Simulation summary

tetragonal Y2CrAlO6 in No. 123; GGA-PBEsol (remark: not the ground state); conventional cell volume: 103.2 Å³; number of atoms in the cell: 10
tetragonal Pb2ZnF6 in No. 139; r2SCAN+rVV10; cell volume (18 atoms): 242.6 Å³
Sr3CaSe4 in Cmmm; r2SCAN+rVV10; volume of the unit cell: 468.0 Å³; number of atoms in the cell: 16
triclinic TiPO3F3 in No. 2; r2SCAN+rVV10; volume of the unit cell: 405.4 Å³; number of formula units Z: 4
Bi2O2Te in I4/mmm; SevenNet-l3i5 (machine-learned potential); volume of the conventional unit cell (10 atoms): 208.4 Å³; volume per atom: 20.84 Å³
PdGaCl6 in P-1; r²SCAN; cell volume V (8 atoms): 172.3 Å³
tetragonal InGa2AlP4 in No. 111; r²SCAN; volume of the unit cell: 172.9 Å³; number of atoms in the cell: 8; volume per atom: 21.62 Å³
tetragonal LiNi4Cu7 in No. 99; r²SCAN; unit-cell volume (Z = 1): 133.7 Å³
monoclinic CsKC8N6 in No. 8; PET-MAD-S 1.6 (machine-learned potential); cell volume V (32 atoms): 647.5 Å³; volume per atom: 20.23 Å³
monoclinic Li5Co5Fe2Al2O14 in No. 10; r2SCAN+U; cell volume (Z = 1): 246.1 Å³
cubic Co3Al in No. 225; AM05; conventional cell volume (16 atoms): 173.6 Å³
cubic Au in No. 229; LDA; unit cell volume: 33.54 Å³; number of atoms in the cell: 2
MnCoAlIn in Imma; PET-OMat-S (machine-learned potential); unit cell volume (Z = 4): 230.5 Å³
cubic FrCsTiCl6 in No. 216; optB86b-vdW; conventional cell volume: 1068 Å³; number of atoms in the cell: 36
cubic CoPdAs in No. 216; PET-OMat-S (machine-learned potential); volume of the conventional unit cell: 182.6 Å³; number of formula units Z: 4; volume per atom: 15.22 Å³
CaCuAl4 in Cmcm; r²SCAN; cell volume V: 428.9 Å³; number of formula units Z: 4